Computed values

BeHg4Te5 (I-4) / M08-HX / calculated bandgap 3.00 eV
PbSn4S8 (R-3m) / HSE / calculated bandgap 0.00 eV